CeYbS3(011) surface in Cmcm, orthorhombic, top layer S, then S, S and Ce2Yb2
functional: r²SCAN
E_surf: 0.6 J m⁻²

Al2S3 in Pbcn, on the lattice of Ga2S3
functional: r²SCAN
computed E_g^dir: 3.206 eV
lab value: unstrained Al2S3 (P61): band gap 4.1 eV

Sc4FePd in C2/c, monoclinic
functional: r²SCAN
PDOS(E_F) of scandium 3d orbitals per eV per atom of Sc: 0.66
PDOS(E_F) of iron 3d orbitals per eV per atom of Fe: 0.57
PDOS(E_F) of palladium 4d orbitals per eV per atom of Pd: 0.12

Nb6MoCo in I4/mmm, tetragonal
functional: r²SCAN
reflectivity at 450 nm: 59 %
reflectivity at 550 nm: 63 %
reflectivity at 633 nm: 65 %
reflectivity at 650 nm: 65 %

mullite-type Bi2Fe4O9
functional: revTPSS
ΔH_f: -1.2 eV atom⁻¹

Pt2Ni2AgRu3 in P1
functional: GGA-PBEsol
remark: doubtful: it relaxed to a cell whose proportions differ from the given one's by over 8%
V/N: 13 Å3/atom

BaMg2RuGa in P4/mmm
functional: r²SCAN
V/N: 25 Å3/atom

Ti2PbC MAX phase
functional: HSE06
computed bandgap: 0.0 eV

GaCr5Se8 in F-43m, at 600 K
functional: r²SCAN
50% thermal conductivity accumulation frequency: 46 cm^-1
90% thermal conductivity accumulation frequency: 105 cm^-1

MnPtSb in F-43m
functional: r²SCAN
phonon contribution to the Helmholtz free energy (T = 50 K): 25 meV atom⁻¹
phonon contribution to the Helmholtz free energy (T = 100 K): 20 meV atom⁻¹
phonon contribution to the Helmholtz free energy (T = 200 K): -3 meV atom⁻¹
phonon contribution to the Helmholtz free energy (T = 298 K): -37 meV atom⁻¹
phonon contribution to the Helmholtz free energy (T = 600 K): -185 meV atom⁻¹
phonon contribution to the Helmholtz free energy (T = 1000 K): -441 meV atom⁻¹

SrLaTe2 in R-3m, rhombohedral
functional: r2SCAN+rVV10
nearest-neighbour bond length d(La–Te): 3.26 Å
nearest-neighbour bond length d(Sr–Te): 3.29 Å

InSb2S4F in C2/m, monoclinic
functional: r2SCAN+rVV10
m_h* (6° from a*): 0.93 m₀
m_h* along b: 1.5 m₀
valence-band hole effective mass at an angle of 6° to c: 3.1 m₀

TbTlSe2 in R-3m, rhombohedral
functional: r²SCAN
V/N: 29 Å3/atom

ThAsTe2 in Cmcm, orthorhombic
functional: r2SCAN+rVV10, from the optical spectrum
free-carrier plasma energy: 5.83 eV

SnHPO4 (tin(II) hydrogen phosphate) in P2_1/c, monoclinic, missing O atom (VO), site 4e at 0.49 0.08 0.77
functional: r2SCAN+rVV10 with HSE06 band edges
remark: further charges may be stable
transition level ε(2+/0) measured from the VBM: 1.27 eV
transition level ε(2+/0) measured down from the CBM: 3.18 eV

La2VZnN in P4/mmm, tetragonal
functional: r²SCAN
reflectivity at 450 nm: 58 %
reflectivity at 550 nm: 53 %
reflectivity at 633 nm: 52 %
reflectivity at 650 nm: 53 %

CoO2H (cobalt oxyhydroxide) in Pbcn, orthorhombic
functional: HSE06
computed minimum direct band gap: 3.82 eV

BiCrUO6 in P-31c, trigonal
functional: r2SCAN+U
V/N: 14 Å3/atom

ZrPd12Al3 in P4/mmm, tetragonal
functional: r²SCAN
electronic density of states at the Fermi level N(E_F): 0.62 per eV per atom

K2NiF4-type Ca2SiO4 in I4/mmm, F on O's site, site 4e at 0 0 0.16, in the growth that favours it most
functional: r2SCAN with HSE06 band edges
remark: further charges may be stable
energy of formation for net charge +1 with the electron chemical potential at the VBM: -2.89 eV
energy of formation for net charge -1 with the electron chemical potential at the VBM: 8.08 eV

RhSbS4 in C2/m, monoclinic
functional: r2SCAN + spin-orbit coupling
remark: The undoped crystal's own electrons and holes change the coefficient by 10 μV/K or more up to 10¹⁸ per cm³ at 900 K, and the second set's often at heavier doping and lower temperature too. Those values hang on the gap, and on giving electrons and holes the same relaxation time. r2SCAN usually makes a gap too narrow. HSE06 gives these bands a gap of 1.69 eV
undoped Seebeck coefficient α at 600 K (scattering rate ∝ DOS): 76 uV/K
undoped Seebeck coefficient α at 900 K (scattering rate ∝ DOS): 18 uV/K

CaCu4Sb2 in P4_2/mnm, tetragonal
functional: r²SCAN
V/N: 18 Å3/atom

Sr3SeS2 in Immm, orthorhombic, p-type carriers
functional: HSE06 + spin-orbit coupling
Seebeck coefficient S at T = 600 K and doping concentration 1e+18 cm⁻³: 612 uV/K
Seebeck coefficient S at T = 600 K and doping concentration 1e+19 cm⁻³: 415 uV/K
Seebeck coefficient S at T = 600 K and doping concentration 1e+20 cm⁻³: 230 uV/K
Seebeck coefficient S at T = 600 K and doping concentration 1e+21 cm⁻³: 99 uV/K

BaLaZnNbO6 in P1, triclinic
functional: HSE06
clamped-ion dielectric permittivity ε(∞): 4.51
refraction index: 2.12
Δn: 0.037
reflectivity below the band gap: 0.129
α_e: 17.0 Å³ per formula unit